Simulation summary

crystal & symmetry & theory & heat capacity at constant pressure at 300 K by a learned potential [J/(mol K)] & experiment \\
\hline
monoclinic Li2O2 & C2/m & a learned potential, quasi-harmonic to first order, at constant pressure, on a structure that the potential relaxed and DFT didn't & 73.6 & Li2O2 (P63/mmc): heat capacity = 70.6 J/(mol K) (298 K) \\
triclinic ordered Hf0.875Ti0.125O2 & P1 & a learned potential, quasi-harmonic to first order, at constant pressure, without any electrons' part, on a structure that the potential relaxed and DFT didn't & 56.4 & - \\
rock-salt ZrC & Fm-3m & a learned potential, quasi-harmonic to first order, at constant pressure, without any electrons' part, on a structure that the potential relaxed and DFT didn't & 37.4 & heat capacity = 36.509 J/(mol K) (298 K) \\
rhombohedral Be3Co5GeSi & R3m & a learned potential, quasi-harmonic to first order, at constant pressure, on a structure that the potential relaxed and DFT didn't & 209 & - \\
calcite-type AlBO3 & R-3c & a learned potential, quasi-harmonic to first order, at constant pressure, on a structure that the potential relaxed and DFT didn't & 69.0 & - \\
hexagonal Al3TaTiHf2 & P6mm & a learned potential, quasi-harmonic to first order, at constant pressure, without any electrons' part, on a structure that the potential relaxed and DFT didn't & 161.0 & - \\
tetragonal ZnCdSi2P4 & I-4 & a learned potential, quasi-harmonic to first order, at constant pressure, on a structure that the potential relaxed and DFT didn't & 168.0 & - \\
WRe4OsC3 & P63mc & a learned potential, quasi-harmonic to first order, at constant pressure, without any electrons' part, on a structure that the potential relaxed and DFT didn't & 176.4 & - \\
cubic PdHgCs2F6 & Fm-3m & a learned potential, quasi-harmonic to first order, at constant pressure, on a structure that the potential relaxed and DFT didn't & 234 & - \\
YAg4Al2 & I4/mmm & a learned potential, quasi-harmonic to first order, at constant pressure, without any electrons' part, on a structure that the potential relaxed and DFT didn't & 171.5 & - \\
cubic Au3La3As4 & I-43d & a learned potential, quasi-harmonic to first order, at constant pressure, on a structure that the potential relaxed and DFT didn't & 247 & - \\